Computed values

formula; space group; system; functional; remark; result
La2Ni3GaSi4; P-4m2; -; DFT-r2SCAN; metallic, and in good metals electrons carry most of the heat; "bulk over shear modulus 1.81; longitudinal sound speed 5.80 km/s; transverse sound speed 3.27 km/s; mean sound speed 3.64 km/s; Debye temperature 425 K; minimum lattice thermal conductivity 1.1 W/(m K)"
GeRuS; Pmn21; -; r2SCAN with spin–orbit coupling; The undoped crystal's own electrons and holes change the coefficient by 10 μV/K or more up to 10¹⁸ per cm³ at 600 K and up to 10¹⁹ at 900 K, and the second set's often at heavier doping and lower temperature too. Those values, of which some even have their sign reversed, hang on the gap, and on giving electrons and holes the same relaxation time. r2SCAN usually makes a gap too narrow. HSE06 gives these bands a gap of 1.34 eV; "undoped carriers of each sign (600 K) 2.2e+17 per cm³; undoped carriers of each sign (900 K) 4.9e+18 per cm³"
Sc6AgC3; P21/m; -; DFT-r2SCAN; -; computed band gap 0.0 eV
TiTaW2; F-43m; -; EAM (force field); -; "shear modulus (Hill average) 93.62 GPa; Young's modulus (Hill average) 243.7 GPa; elastic constant C11 294.0 GPa; elastic constant C12 159.7 GPa; elastic constant C44 117.0 GPa; Poisson's ratio (Hill average) 0.301"
Na2MoO3(SeO3); P213; -; DFT-r2SCAN; -; "field gradient Vzz (Mo) 8.51 ×10²¹ V/m²; field gradient's asymmetry (Mo) 0.00; quadrupole coupling size (Mo) 4.53 MHz; highest NQR line (Mo) 1.36 MHz; field gradient Vzz (Se) -34.9 ×10²¹ V/m²; field gradient's asymmetry (Se) 0.00"
BaPdSn; P21/c; (100) surface, ending in Ba over Sn; DFT-r2SCAN; -; tensile surface stress averaged over directions 0.6 N/m
Ti6Si2B; P-62m; -; DFT-r2SCAN; -; "resistivity rise at 300 K 0.41 % per K; resistivity at 77 K 2.3 μΩ cm; resistivity of 8nm wire along best of three axes at 300 K 19 μΩ cm; current weighted mean free path at 300 K 6.6 nm; Drude lifetime at 300 K 20 fs; electronic thermal conductivity by Wiedemann Franz at 300 K 26 W/(m K)"
ScAl(OH)2F4; Imma; -; DFT-HSE06; -; volume 14 Å³ per atom